Simulation summary

Ta₆Mo (R3̄m, no. 166) by r2SCAN => resistivity–mean free path product along the worst axis 7.55 ×10⁻¹⁶ Ω m²